Simulation summary

Formula; Functional; Unit cell volume [Å³]; Number of atoms in the cell
inverse perovskite Ba3PbO; MACE-MPA-0 (machine-learned potential); 169.5; 5